{"compound": "SrHfTaVCo2RuSb4", "space_group": "R3m", "method": "PBEsol", "volume of the conventional unit cell (hexagonal axes) [Å³]": 674.9, "number of formula units Z": 3}
{"compound": "Ir2BeSi", "space_group": "Fm-3m", "method": "r²SCAN", "cell volume V (16 atoms) [Å³]": 189.1}
{"compound": "B4 Fe5 Mn2 Ni1", "space_group": "Pm", "method": "PET-OMat-S (machine-learned potential)", "unit-cell volume [Å³]": 107.8, "number of atoms in the cell": 12}
{"compound": "Zn2MnO4", "space_group": "P4322", "method": "r2SCAN+U", "volume of the unit cell (Z = 4) [Å³]": 289.2}
{"compound": "Ba8 Cu6 I2 O15", "space_group": "Fm-3m", "method": "r2SCAN+U", "volume of the conventional unit cell [Å³]": 4102, "number of atoms in the cell": 248}
{"compound": "Hf3STe5", "space_group": "P3m1", "method": "vdW-DF", "unit cell volume [Å³]": 292.1, "number of formula units Z": 1, "volume per atom [Å³]": 32.45}
{"compound": "Al5 As6 Bi1 In2", "space_group": "R3m", "method": "r²SCAN", "unit cell volume (hexagonal axes, 42 atoms) [Å³]": 1071}
{"compound": "C2 Nb3 Zr1", "space_group": "Cm", "method": "PET-OMat-S (machine-learned potential)", "unit cell volume (12 atoms) [Å³]": 179.1}
{"compound": "PrPd5Al2", "space_group": "I4/mmm", "method": "r²SCAN", "unit cell volume (Z = 2) [Å³]": 261.8, "volume per atom [Å³]": 16.36}
{"compound": "bismuth selenoiodide", "space_group": "Pnma", "method": "PBEsol", "cell volume [Å³]": 383.8, "number of atoms in the cell": 12}
{"compound": "Ga2 In3 N6 Sc1", "space_group": "Cm", "method": "PBE", "cell volume [Å³]": 349.9, "number of atoms in the cell": 24, "volume per atom [Å³]": 14.58}
{"compound": "Ag5 Sr1", "space_group": "P6/mmm", "method": "r²SCAN", "unit-cell volume (Z = 1) [Å³]": 129.8}